DFT results

With r2SCAN, we obtain for the (110) surface of ErZrSb in I4/mmm (ending in half a plane of Zr over ErSb) a work function of 3.48 eV.
Calculations on the (010) surface of SrPt2InSb in P21/m (4.5 Å film) with r2SCAN (remark: doubtful) yield a work function of 3.16 eV.
With r²SCAN+rVV10, we obtain for the (0001) surface of CuGe6Te7 in No. 148 a work function of 5.11 eV.
Calculations on the (10-10) surface of Be3Mn in No. 194 with r2SCAN yield a work function of 4.71 eV.
Calculations on the (1 1 1) surface of InZr in No. 63 with PBEsol yield a work function of 4.27 eV.
With r²SCAN+rVV10, we obtain for the (0 0 1) surface of AgC2F12Fe2O4Sn in No. 12 a work function of 7.20 eV.
Calculations on the (10-12) surface of Ti5Sn3O in P63/mcm with r2SCAN yield a work function of 4.16 eV.
Calculations on the (100) surface of TaRuRhZn in F-43m (ending in RuRh over TaZn) with r2SCAN yield a work function of 4.03 eV.